First-principles data

Task: estimate the the Bethe-Salpeter equation for an X-ray absorption spectrum (on r2SCAN's bands) result for Ca3 F3 N1 [#221].
Answer: BSE absorption cross-section at the first N K-edge peak 3.60 Mb

Task: estimate the the Bethe-Salpeter equation for an X-ray absorption spectrum (on r2SCAN's bands) result for F5 Mo1 N1 O3 [#8].
Answer: BSE absorption cross-section at the first N K-edge peak 15.37 Mb